First-principles data

WMo in Cmmm by DFT-PBE -> cell volume 191.7 Å³, number of formula units Z 6
Ga10WO15Se2 in Pm by HSE06+D3 -> unit-cell volume (56 atoms) 638.4 Å³
CaY2ZrO6 in P2_1 by DFT-r2SCAN -> cell volume V (Z = 2) 269.4 Å³, volume per atom 13.47 Å³
NdPt3 in Pm-3m by DFT-PBEsol -> volume of the conventional unit cell 70.80 Å³, number of formula units Z 1
NH4GeBO4 in Pna2_1 by DFT-r2SCAN -> cell volume V 354.2 Å³, number of atoms in the cell 44
BeHgMnSe3 in Imm2 by DFT-HSE06 (remark: not the ground state) -> unit-cell volume (12 atoms) 285.5 Å³
Pb2Ge3SeTe4 in Imm2 by r2SCAN+rVV10 -> unit cell volume (Z = 2) 591.1 Å³
Ga4NPAs2 in I-42m by r2SCAN+D3(BJ) -> unit cell volume (16 atoms) 295.9 Å³, volume per atom 18.49 Å³
TlZr4O2N3 in R-3m by DFT-r2SCAN -> cell volume (hexagonal axes) 425.4 Å³, number of atoms in the cell 30
Ge3Si5 in P3m1 by GFN1-xTB (tight binding) -> cell volume V 182.9 Å³, number of formula units Z 1
CsCl-type cesium bromide by DFT-r2SCAN -> unit cell volume 80.92 Å³, number of atoms in the cell 2
MnPdVSe4 in Cm by DFT-r2SCAN -> volume of the unit cell 284.5 Å³, number of atoms in the cell 14
Th3U2Pd2Pt13 in C2/m by r2SCAN+rVV10 -> conventional cell volume 726.4 Å³, number of formula units Z 2
Cd2AlIn3S8 in R-3m by r2SCAN+rVV10 -> volume of the unit cell (hexagonal axes) 925.1 Å³, number of formula units Z 3, volume per atom 22.03 Å³
MnP-type cobalt monophosphide by r2SCAN+rVV10 -> unit cell volume 89.27 Å³, number of atoms in the cell 8, volume per atom 11.16 Å³
wurtzite boron phosphide in P6_3mc by WC -> cell volume V (Z = 2) 46.25 Å³
HfTa2C3 in P-3m1 by DFT-PBEsol -> unit cell volume (6 atoms) 68.18 Å³
antimony triiodide (SbI3) in P6_3 by PET-MAD-S 1.6+D3(BJ) (machine-learned potential) -> volume of the conventional unit cell (Z = 2) 328.0 Å³, volume per atom 41.00 Å³
Zr3TiC4 in Pm-3m by DFT-PBEsol -> conventional cell volume 96.93 Å³, number of formula units Z 1
FeVSi2 in P2_1 by MACE-MPA-0 (machine-learned potential) -> unit cell volume 95.86 Å³, number of formula units Z 2
CoAlSi in P4/nmm by DFT-r2SCAN -> unit-cell volume (Z = 2) 79.32 Å³
RuPdSi4 in R-3m by DFT-PBEsol -> conventional cell volume (hexagonal axes, Z = 3) 274.7 Å³
Hf3O in P-31c by DFT-PBEsol -> cell volume V (16 atoms) 266.3 Å³
Hf4GaSnN2 in P-6m2 by MACE-MPA-0 (machine-learned potential) -> unit-cell volume 129.1 Å³, number of atoms in the cell 8